Ni3Rh13 (space group Amm2, no. 38) by DFT-r2SCAN → energy above the convex hull 33 meV/atom, E_coh 5.26 eV per atom, electronic DOS g(EF) 1.20 per eV per atom, bare Sommerfeld coefficient 45.1 mJ/(mol K²), crystal density 11.84 g cm⁻³
PtScSr (space group P4/nmm, no. 129) by r2SCAN+rVV10, harmonic, at constant volume → harmonic heat capacity CV at 298 K (r2SCAN) 72.0 J/(mol K)
La3Cu4Ga4 (space group Immm) by DFT-r2SCAN → energy above the convex hull 35 meV/atom, E_coh 4.00 eV per atom, electronic DOS g(EF) 0.80 per eV per atom, bare Sommerfeld coefficient 20.6 mJ/(mol K²), crystal density 6.92 g cm⁻³
HfNbTe4 (space group C2/m, no. 12) by r2SCAN+rVV10 → energy above the convex hull 50 meV/atom, E_coh 4.63 eV per atom, electronic DOS g(EF) 0.52 per eV per atom, bare Sommerfeld coefficient 7.32 mJ/(mol K²), crystal density 7.53 g cm⁻³, formation enthalpy with spin-orbit coupling -0.711 eV per atom
CuMgP2Y (space group P3m1, no. 156) by DFT-r2SCAN → vibrational entropy at 50 K 13.0 J/(mol K), vibrational entropy at 100 K 44.5 J/(mol K), vibrational entropy at 200 K 103.0 J/(mol K), vibrational entropy at 298 K 146.0 J/(mol K), vibrational entropy at 600 K 228.5 J/(mol K), vibrational entropy at 1000 K 291.0 J/(mol K)
NiPd4Se (space group C2/m, no. 12), on the lattice of Pd4PtSe by PBEsol+DMFT → γel 20.634 mJ/(mol K²)
Ag3Au3Mg2 (space group Immm, no. 71) by DFT-r2SCAN → energy above the convex hull 65 meV/atom, E_coh 3.06 eV per atom, electronic DOS g(EF) 0.27 per eV per atom, bare Sommerfeld coefficient 5.20 mJ/(mol K²), crystal density 11.41 g cm⁻³, formation enthalpy with spin-orbit coupling -0.271 eV per atom
NiPtSi2V2 (space group Pmn2_1, no. 31), double counting: fixed, bands: pbesol, kelvin: 600 by PBEsol+DMFT at 600 K with a fixed double counting → relative DMFT spectral weight of the magnetic ions at the poorer gap edge (taken as 0 for no gap or a gap set by a wide band) 0.00 %, electronic heat capacity coefficient by DMFT 26.4 mJ/(mol K²)
CCdN2 (space group R-3m, no. 166) by DFT-PBEsol → average linear thermal expansion coefficient at room temperature 10.36 ×10⁻⁶ K⁻¹, Grüneisen γ(300 K) 1.266, heat capacity Cp at room temperature 70.80 J/(mol K), absolute entropy at 298.15 K 84.68 J/(mol K)
As2BaO8Zn2 (space group R-3, no. 148) by DFT-r2SCAN → Cv (T = 50 K) 52 J/(mol K), Cv (T = 100 K) 120 J/(mol K), Cv (T = 200 K) 203 J/(mol K), Cv (T = 298 K) 247 J/(mol K), Cv (T = 600 K) 298 J/(mol K), Cv (T = 1000 K) 313 J/(mol K)
CCo2GaRu (space group P4/mmm, no. 123) by DFT-r2SCAN → energy above the convex hull 134 meV/atom, E_coh 5.24 eV per atom, electronic DOS g(EF) 0.33 per eV per atom, bare Sommerfeld coefficient 3.85 mJ/(mol K²), crystal density 8.91 g cm⁻³
Ge2O6SnZn (space group C2/c, no. 15) by DFT-r2SCAN → Cv (T = 50 K) 45 J/(mol K), Cv (T = 100 K) 96 J/(mol K), Cv (T = 200 K) 157 J/(mol K), Cv (T = 298 K) 190 J/(mol K), Cv (T = 600 K) 229 J/(mol K), Cv (T = 1000 K) 241 J/(mol K)
calcite-type BInO3 (space group R-3c, no. 167) by DFT-PBEsol → average linear thermal expansion coefficient at room temperature 4.795 ×10⁻⁶ K⁻¹, Grüneisen γ(300 K) 0.892, heat capacity Cp at room temperature 81.05 J/(mol K), absolute entropy at 298.15 K 78.75 J/(mol K)
MgZrMo (space group P4/nmm) by DFT-r2SCAN → energy above the convex hull 82 meV/atom, E_coh 4.33 eV per atom, electronic DOS g(EF) 0.77 per eV per atom, bare Sommerfeld coefficient 5.43 mJ/(mol K²), crystal density 5.77 g cm⁻³
Ba24Hf5HgO36 (space group P-1, no. 2) by r2SCAN, harmonic, at constant volume → harmonic heat capacity CV at 298 K (r2SCAN) 1452 J/(mol K)
TiRh2Pt5 (space group Pbam) by DFT-r2SCAN → energy above the convex hull 27 meV/atom, E_coh 5.97 eV per atom, electronic DOS g(EF) 0.90 per eV per atom, bare Sommerfeld coefficient 17.04 mJ/(mol K²), crystal density 17.24 g cm⁻³, formation enthalpy with spin-orbit coupling -0.464 eV per atom